Simulation summary

Task: estimate the PET-OMat-S (machine-learned potential) result for La2Sc2BiSb (lanthanum scandium bismuth antimonide) in I4mm.
Answer: unit cell volume 354.8 Å³ and number of atoms in the cell 12

Q: What does SCAN give for cubic Ag2O in Pn-3m?
A: The unit cell volume (Z = 2) is 106.1 Å³.

Task: estimate the r²SCAN+D3(BJ) result for VWS3Se in P3m1.
Answer: unit cell volume (Z = 1) 109.7 Å³

Task: estimate the DFT (PBEsol) result for Ti3HfNb2GeSi2 in Amm2.
Answer: unit cell volume 289.5 Å³, number of atoms in the cell 18 and volume per atom 16.08 Å³

Task: estimate the DFT (r2SCAN) result for Y4Ni2Zn3 intermetallic in Cmmm.
Answer: unit cell volume (Z = 2) 373.7 Å³ and volume per atom 20.76 Å³

Task: estimate the DFT (r2SCAN) result for Sr3Cu2In3 in C2/m.
Answer: unit cell volume 449.8 Å³ and number of formula units Z 2

Q: What does DFT (PBEsol) give for RuIrCo in P3m1?
A: The unit cell volume (Z = 2) is 76.48 Å³.

Q: What does DFT (r2SCAN) give for AuTaNb2O8 (gold tantalum niobium oxide) in C2/c?
A: The unit cell volume is 663.8 Å³ and the number of atoms in the cell is 48.